First-principles data

* Li$_5$Hg$_4$Pb in #123: r2SCAN real relative permittivity (n² − k²) at 633 nm -19, imaginary part of the dielectric function at 633 nm 13
* CsNaAu$_2$ in #62: r2SCAN n(Cs 5p) per atom summed over filled states 6.0, DOS-weighted average of E − E$_{VBM}$ over occupied Cs 5p states -9.36 eV, n(Au 5d) per atom summed over filled states 9.9, DOS-weighted average of E − E$_{VBM}$ over occupied Au 5d states -3.35 eV
* wurtzite-derived ZnSiN$_2$: HSE06 calculated E$_{gap}$ 4.86 eV
* Sr$_{10}$MgRu$_4$O$_{20}$ in #87: r²SCAN+SOC magnetocrystalline anisotropy energy per unit volume 1.29 MJ/m³, E$_{MCA}$ 0.96 meV per magnetic atom
* Mg$_2$Ag$_5$Al$_3$ in #12: r2SCAN shear elastic modulus 30.3 GPa, elastic modulus (E) 81.1 GPa, Poisson's ratio ν 0.34, D$_{calc}$ 6.17 g/cm^3, bulk modulus 83.7 GPa, universal anisotropy 1.9
* C10H16BrN3 in Cc: r²SCAN+rVV10 K$_0$ 11 GPa
* Au3Cu2 in Immm: SevenNet-0 (machine-learned potential) (remark: doubtful: it relaxed to a cell whose proportions differ from the given one's by over 8%) lowest optical phonon frequency at Γ (imaginary shown as negative) 46.34 1/cm
* La$_2$AuP$_2$O in #12, electrons as charge carriers: HSE06+SOC absolute Seebeck coefficient S(T = 900 K) at doping level N = 1e+18 cm⁻³ -29 μV/K, absolute Seebeck coefficient S(T = 900 K) at doping level N = 1e+19 cm⁻³ -64 μV/K, absolute Seebeck coefficient S(T = 900 K) at doping level N = 1e+20 cm⁻³ -196 μV/K, absolute Seebeck coefficient S(T = 900 K) at doping level N = 1e+21 cm⁻³ -86 μV/K
* ZnIn2SnP4 in I-42m, In on Zn's site: HSE06 (+1/0) defect level above the top of the valence band 1.46 eV, (+1/0) defect level below the bottom of the conduction band 0.00 eV
* K$_4$Ba$_4$Bi$_4$HfSn$_3$O$_{24}$ in #107: r2SCAN E$_{form}$ -2.00 eV atom⁻¹
* Al$_2$VO$_4$ in #91: HSE06 calculated E$_{gap}$ 3.20 eV
* P6$_3$mc zinc oxide (10-10) covered by P6$_3$mc aluminum nitride (10-10): r²SCAN+rVV10 ideal work of separation (W$_{sep}$) 3.75 J m⁻², shortest distance across the interface 1.83 Å, interface dipole barrier 0.03 eV
* Ca$_3$InSn$_2$ in #123: r2SCAN width of the photon-energy range with hyperbolic dispersion 0.00 eV, mean imaginary part of the interband dielectric function from 800 to 2500 nm 37
* Ca$_2$Ru$_2$Si$_2$C in #12: r2SCAN elastic constant C$_{11}$ 141 GPa, elastic constant C$_{12}$ 58.8 GPa, elastic constant C$_{13}$ 51.8 GPa, elastic constant C$_{22}$ 192 GPa, elastic constant C$_{23}$ 65.6 GPa, elastic constant C$_{33}$ 204 GPa
* AgZnInO$_3$ in #160: HSE06 calculated minimum direct band gap 2.39 eV, calculated E$_g$^SOC 1.90 eV
* CsPO$_2$N$_2$H$_4$ in #96: r2SCAN largest thickness-shear coupling k² 0.0 %, maximum e$_{31}$,f of a clamped film 0.03 C/m2, max. energy harvesting FoM 0.02 GPa
* ScTaFeRu in #216: r2SCAN wavelength of the dip in R(λ) 710 nm, reflectivity at the bottom of the spectral dip 50 %
* Na$_2$MnCl$_4$ in #55: r²SCAN+U abs(C$_Q$) for Mn 18.7 MHz, highest ν$_{NQR}$(Mn) 5.28 MHz
* GaAlB$_2$N$_4$ in #160: BLYP mean atomic volume 8.8 Å^3/atom
* NbAu$_4$Zn$_3$ in #123: r2SCAN volume-normalised absorption cross-section of a small spherical particle in water over 400–700 nm 17 μm²/μm³, volume-normalised absorption cross-section of a small spherical particle in water over 700–1350 nm 3.1 μm²/μm³
* Ba6Pt2Cu in C2/m: r²SCAN+rVV10 K$_0$ 13 GPa
* Ca$_6$Ag$_{16}$P in #229: r2SCAN DOS at the Fermi level 0.39 per eV per atom
* Ga$_4$AlP$_5$ in #82: PBEsol lowest optical phonon frequency at Γ (imaginary shown as negative) 112.4 1/cm, average high-frequency dielectric constant 10.11, n$_{avg}$ (long-wavelength limit, mean over directions) 3.179, signed birefringence (n$_ε$ − n$_ω$) -0.002
* LiYCuIn in #216: r2SCAN CIE L* 72, color coordinate a* -1, yellowness (b*) 0.00, CIELAB chroma C* 1